{"compound": "sodium gallium hafnium telluride (NaGaHfTe4)", "space_group": "Cm", "method": "DFT-r2SCAN", "mean distance from the Ga site to its 6 nearest neighbours [Å]": 2.960}